First-principles data

Within r2SCAN+rVV10, Ag2Ga2Te3S (C2) is found to have an E above hull of 20 meV per atom, a cohesion energy of 3.24 eV per atom, a mass per unit volume of 5.79 g/cm³ and a spin-orbit-corrected formation energy per atom of -0.355 eV per atom. Hf2Os4SnSi (P4/mmm) was studied in r2SCAN meta-GGA, where its shear modulus G equals 125 GPa and its modulus of elasticity equals 323 GPa. Within r2SCAN meta-GGA, a (301)-oriented Al7RhTi8N16 surface (P-1) is found to have an E_vac − EF of 2.95 eV. Within r2SCAN meta-GGA, a (101)-oriented Sr2Bi2Ti2OF2 surface (I4/mmm) (TiO termination above Sr) is found to have an E_vac − EF of 2.36 eV. Within MVS, NpMn2Si2 (I4/mmm) (remark: doubtful) is found to have an electronic DOS in a window of about ±0.2 eV centered on the Fermi energy of 0.607 states/eV per atom, a spin polarization around the Fermi energy of 1.67 % and a maximum local spin moment of 3.494 Bohr magnetons. Within r2SCAN+rVV10, LiMgPO4 (Pnma) is found to have a compression modulus of 101 GPa. YIrAl (Pnma) was studied in r2SCAN meta-GGA, where its r.m.s. amplitude of vibration of yttrium parallel to the a axis at 298 K equals 0.081 angstrom, its RMS atomic displacement (Y, b axis, 298 K) equals 0.084 angstrom, its root mean square atomic displacement (Y, ∥ c, 298 K) equals 0.078 angstrom, its r.m.s. amplitude of vibration of iridium parallel to the a axis at 298 K equals 0.078 angstrom, its RMS atomic displacement (Ir, b axis, 298 K) equals 0.081 angstrom and its root mean square atomic displacement (Ir, ∥ c, 298 K) equals 0.079 angstrom. CoSb3 (Im-3) was studied in r2SCANh, where its characteristic Debye temperature Θ equals 350 K. When it is measured, the Debye temperature is 307 K (skutterudite, 298 K, from elastic constants, 99.5% dense). Within r2SCAN meta-GGA, MgIn2SnO6 (R3) is found to have an αe of 1.11, an electron polaron binding energy Ep of 80 meV, an electron-polaron mass m_pol of 0.31 m₀ and an averaged LO-phonon energy ELO of 72 meV. Within r2SCAN with spin–orbit coupling, PbBOF3 (P21/c) is found to have a SOC-induced valence-band spin splitting of 0.00 meV, a spin-splitting coefficient αVB of 0.00 eV Å, a conduction-band spin splitting Δc of 0.00 meV and a conduction-band spin-splitting coefficient α of 0.00 eV Å. melt-quenched amorphous 49.3In2O3–29.9SnO2–20.9MgO (mol%) was studied in r2SCAN+rVV10 (remark: a learned potential made the glass), where its dens. equals 6.52 g/cm³. Within r2SCAN with HSE06 band edges, the ScCu/diamond(111) contact (remark: this method failed its lab check) is found to have a Schottky barrier Φn of 4.18 eV and a Schottky barrier Φp of 1.12 eV. Within SevenNet-l3i5 (machine-learned potential), O(S) in CuBS2 (I-42d) (on 1 of 16 sublattice sites) is found to have a substitution energy of -1.66 eV. Within r2SCAN+rVV10 with HSE06 band edges, I-42d CuInSe2(110) on I-42d CuGaTe2(110) (remark: this method missed its lab check) is found to have a CBO (CuInSe2 relative to CuGaTe2) of -0.88 eV. Within HISS, NbWGe2Si2 (P4mm) is found to have an electronic DOS in a window of about ±0.4 eV centered on the Fermi energy of 0.197 states/eV per atom. Within r2SCAN meta-GGA, Nb6Mn5Fe (Immm) is found to have an atomic volume of 14.2 Å³/atom. ZrHf2Ru (P4mm) was studied in PET-OMAD-S (machine-learned potential), where its formation energy equals -0.31 eV per atom. Mg3Te2Se (Cmc21) was studied in G0W0@r2SCAN, where its calculated QP gap at the G0W0 level equals 4.15 eV. Ho6FeBi2 (P-62m) was studied in r2SCAN+rVV10, where its occupation n_6p per Bi atom equals 3.8 and its occupied Bi 6p band center relative to the Fermi level equals -3.00 eV. Within r2SCAN meta-GGA, Y2Cu2O2SeS (P4mm) is found to have an averaged LO-phonon energy ELO of 37 meV. Co2P2SeS (P21) was studied in PET-OMat-S (machine-learned potential), where its formation energy equals -0.50 eV per atom. Sc2NiAg (P4/mmm) was studied in SevenNet-0 (machine-learned potential), where its Hill-averaged shear modulus GH equals 20.79 GPa, its Hill-averaged Young's modulus equals 57.61 GPa, its single-crystal elastic constant C11 equals 113.6 GPa, its single-crystal elastic constant C12 equals 66.51 GPa, its single-crystal elastic constant C13 equals 71.95 GPa and its single-crystal elastic constant C33 equals 105.2 GPa. Within r2SCAN meta-GGA, AgCuHfSe3 (Cmcm) is found to have an electron effective mass along the a axis of 0.29 m₀, an effective electron mass in the b direction of 0.50 m₀ and an electron effective mass along [001] of 2.5 m₀. Within r2SCAN+rVV10, melt-quenched amorphous 66.3SnO2–30.1MgO–3.6Ga2O3 (mol%) (remark: a learned potential made the glass; this method failed its lab check; its conductivities tend to be low) is found to have a kAF (T = 300 K) of 0.854 W/m-K and a thermal diffusivity at 300 K of 0.339 mm²/s.